DFT results

At the r2SCAN meta-GGA level, Re2P5 [P-1] shows an electron mass (at 6° from a) of 1.4 m_e, an electron mass (at 23° from [11−1]) of 2.0 m_e and an electron mass (at 15° from [011]) of 11 m_e.
At the r2SCAN+SOC level, p-type transport in monoclinic Ag3Ca2AsO6 [#12] shows a highest power factor over relaxation time (300 K) of 13 ×10¹⁰ W/(m K² s), a highest power factor over relaxation time (600 K) of 35 ×10¹⁰ W/(m K² s) and a highest power factor over relaxation time (900 K) of 52 ×10¹⁰ W/(m K² s).
According to r2SCAN+rVV10, a ZnSnAs2(100)/MgGeAs2(001) junction has a shortest distance across of 2.41 Å.
At the r2SCAN meta-GGA level, cubic InYb3C [#221] (remark: One compound that might be among its lowest competing phases, Yb28In11 (structure by analogy, space group Imm2, with 39 atoms in its primitive cell), went uncalculated, so the energy above the hull may be too low) shows an energy above hull of 48 meV/atom.
At the AM05 level, hexagonal GaFe3Si2 [#191] (-1.6% biaxial strain in the (0001) plane) shows a magnetic moment of 0.0 μB per atom.
At the r2SCAN meta-GGA level, rhombohedral BiPd4Mg2Sb [#166] shows a mean Bader charge (Mg) of 1.61 e, a mean Bader charge (Pd) of -0.85 e, a mean Bader charge (Bi) of 0.05 e and a mean Bader charge (Sb) of 0.12 e.
According to r2SCAN meta-GGA, monoclinic Sr4S2BrCl3 [#8] has a lowest optical phonon at the zone centre (negative if imaginary) of 63.70 cm⁻¹, a mean electronic relative permittivity of 3.139 and a long-wavelength refractive index (mean over directions) of 1.772.
At the r2SCAN meta-GGA level, CaRuO4 [P-1] (at 600 K) shows a lattice thermal conductivity (a) of 1.9 W/(m K), a lattice thermal conductivity (b) of 1.7 W/(m K) and a lattice thermal conductivity (c) of 2.1 W/(m K).
According to r2SCAN+rVV10, cubic LiCs2SbCl6 [#225] has an electron effective mass of 0.74 electron masses.
At the r2SCAN meta-GGA level, monoclinic MoCu2O5 [#12] (at 300 K) shows a median speed (heat carriers along the best direction) of 2.4 km/s and a median lifetime (heat carriers along the best direction) of 4.2 ps.
At the r2SCAN meta-GGA level, hexagonal Nb3InS6 [#193] shows a quadrupole coupling size (S) of 6.97 MHz and a highest NQR line (S) of 3.56 MHz.
According to HSE06 hybrid DFT, cubic Si64Se [#215] has a sizes of the largest moments within atomic spheres (Se) of 0.42 μB.
At the r2SCAN with HSE06 band edges level, a F dopant on an O site in monoclinic Ga2Na8O7 [#14] (site 4e at 0.04 0.65 0.61, in the growth that favours it most) (remark: further charges may be stable) shows a formation energy with Fermi level at valence band top (charge +1) of -2.03 eV and a formation energy with Fermi level at valence band top (charge -1) of 4.90 eV.
According to r2SCAN+rVV10, CsTmBeSe3 [P21/m] (remark: 4f levels left out) has an energy above hull of 26 meV/atom and a density of 5.27 g/cm³.
According to HSEsol, rhombohedral YMg2SbO6 [#146] (+1.2% shear strain between [0001] and [1-100]) has a calculated band gap of 5.2 eV.
At the r2SCAN meta-GGA level, tetragonal CoMoSrP2 [#119] shows a states at the Fermi level per eV per atom of its element (Sr 4d) of 0.15, a states at the Fermi level per eV per atom of its element (Mo 4d) of 1.22, a states at the Fermi level per eV per atom of its element (Co 3d) of 1.43 and a states at the Fermi level per eV per atom of its element (P 3p) of 0.12.